First-principles data

| Formula | Symmetry | Theory | m*<sub>DOS</sub> (electrons) [m_0] | Effective conduction band density of states (300 K) [cm^-3] | ΔE to next CB (same spin) [eV] | Absolute energy difference between the majority- and minority-spin conduction band edges [eV] | Hole density-of-states effective mass [m_0] | Valence-band effective DOS at 300 K [cm^-3] |
|---|---|---|---|---|---|---|---|---|
| Br6 Ca1 Cs1 Np1 | P-31c | r2SCAN+rVV10 | 16 | 1.6e+21 | 0.00 | 0.79 | 11 | 8.7e+20 |